Computed values

Within r2SCAN+rVV10, BaLaAgSeS₂ in Cmcm is found to have an electron density of states mass of 1.0 m_e, an effective density of conduction states at 300 K of 2.6e+19 per cm³, a distance to the next conduction band of 0.23 eV, a hole mass of 1.0 m_e, a hole density of states mass of 1.1 m_e and an effective density of valence states at 300 K of 3e+19 per cm³. ThO2 in Pnma was studied in r2SCAN, where its electron density of states mass equals 1.8 m_e, its effective density of conduction states at 300 K equals 6.2e+19 per cm³, its distance to the next conduction band equals 0.40 eV, its hole mass equals 1.8 m_e, its hole density of states mass equals 2.2 m_e and its effective density of valence states at 300 K equals 8e+19 per cm³. Within r2SCAN, LiTlPbO₄ in Imma is found to have an electron density of states mass of 0.32 m_e, an effective density of conduction states at 300 K of 4.6e+18 per cm³, a distance to the next conduction band of 2.16 eV, a hole mass of 2.4 m_e, a hole density of states mass of 5.3 m_e and an effective density of valence states at 300 K of 3e+20 per cm³. Within r2SCAN+rVV10, COSCl₂ in P2₁/c is found to have an electron density of states mass of 2.3 m_e, an effective density of conduction states at 300 K of 9e+19 per cm³, a distance to the next conduction band of 0.06 eV, a hole mass of 11 m_e, a hole density of states mass of 15 m_e and an effective density of valence states at 300 K of 1.5e+21 per cm³.